r2SCAN+rVV10 run on BaRhAuBi2 in P21/m finished: DOS at the Fermi level = 0.43 per eV per atom
r²SCAN run on Sc6Ru2Al in Immm finished: DOS at the Fermi level = 0.75 per eV per atom